First-principles data

crystal  symmetry  case  method  remark  result
Na2ScPaSe4  P2/m, #10  -  HSE06  -  calculated energy band gap 0.00 eV
Mn3Ni5  Cmmm  -  r2SCAN  -  volume 11.5 Å3/atom
WO glass (atomic ratio W:O = 25:75)  -  Mo dopant on a W site (Mo_W)  HSE06  this method failed its lab check; a learned potential made the glass; the carrier often lies away from the defect  standard deviation of the thermodynamic transition level ε(-2/-3) with respect to the VBM, over sites 0.26 eV; standard deviation of the thermodynamic transition level ε(0/-2) with respect to the VBM, over sites 0.23 eV; standard deviation of the thermodynamic transition level ε(-1/-3) with respect to the VBM, over sites 0.18 eV
Hf4SbAs2P  P-6m2  -  r2SCAN  -  band center ε_4s − EF of occupied As states -12.57 eV; number of electrons in occupied 4p states per As atom 3.7; band center ε_4p − EF of occupied As states -4.57 eV; number of electrons in occupied 3p states per P atom 3.8; band center ε_3p − EF of occupied P states -3.98 eV
LaSF (001) (P4/nmm)/AlP (100) (F-43m) heterostructure, coincidence cell 2  -  -  r2SCAN+rVV10 with HSE06 band edges  -  valence band lineup (LaSF measured from AlP) -1.83 eV; conduction band lineup (LaSF measured from AlP) -1.75 eV
BaCaF2  C2/m  -  HSE06  -  calculated energy band gap 0.00 eV
EuZnIn  Imm2, #44  +1.6% biaxial strain in the (001) plane  HSE06  -  density of electronic states g(E) within roughly 0.2 eV on either side of the Fermi level 0.311 states/eV per atom; spin polarisation near the Fermi level 32.09 %; maximum spin magnetic moment on a single atom 7.045 Bohr magnetons; strain energy 3.503 meV atom⁻¹; mean in-plane normal stress in the tension-positive convention 1.252 GPa
Sc5Sn2Ge2  Cmce, #64  -  r2SCAN  -  DOS(EF) 0.35 per eV per atom
K2IrBr2F4  C2/m, #12  -  r2SCAN  -  E_above_hull 21 meV atom⁻¹; energy of cohesion 3.63 eV per atom; density ρ 4.19 g/cm³; formation energy with SOC -1.979 eV per atom
Ba3Ho2O6  I4/mmm, #139  -  the free ion's multiplets  -  effective paramagnetic moment μ_eff of the isolated f-electron ion at 300 K 10.5 Bohr magnetons
SrYAu2Cu2  P-3m1, #164  -  PBEsol  -  density of electronic states g(E) within roughly 0.2 eV on either side of the Fermi level 0.595 states/eV per atom; arithmetic mean of the Voigt and Reuss shear moduli 19.88 GPa; modulus of elasticity (Hill average) 54.45 GPa; single-crystal elastic constant C11 115.0 GPa; single-crystal elastic constant C12 84.83 GPa; single-crystal elastic constant C13 45.41 GPa
Mg4NiO5  C2/m  -  r2SCAN+U  -  root-mean-square displacement of Mg along one axis at 298 K 0.063 Å; root-mean-square displacement of Ni along one axis at 298 K 0.058 Å; root-mean-square displacement of O along one axis at 298 K 0.063 Å